Crystal, Theory, Remark, Static dielectric constant
amorphous Al46Hf19La18Zr17 oxide, r2SCAN, a learned potential made the glass, 17.211
amorphous Al48Ba24Si17Ca11 oxide, r2SCAN, a learned potential made the glass, 9.211
amorphous (Ta2O5)0.6(HfO2)0.112(TeO2)0.288, r2SCAN, a learned potential made the glass, 18.474
amorphous Hf70Ti30 oxide, r2SCAN, a learned potential made the glass, 20.457
amorphous Ge40Si13Se47, r2SCAN, a learned potential made the glass, 15.577
amorphous Ge27As24Te20Se29, r2SCAN, a learned potential made the glass, 16.193
amorphous Al0.56B0.44O0.896N0.403, r2SCAN, a learned potential made the glass, 7.313
amorphous Sb42Se35Te23, r2SCAN, a learned potential made the glass, 37.890
amorphous Si0.87Mg0.13O0.877N0.662, r2SCAN, a learned potential made the glass, 6.91
amorphous Al76Ta24 oxide, r2SCAN, a learned potential made the glass, 10.764
amorphous Sn50Ga21Al15Zn14 oxide, r2SCAN, a learned potential made the glass, 13.972
amorphous (ZnO)0.583(Ga2O3)0.19(SnO2)0.226, r2SCAN, a learned potential made the glass, 12.435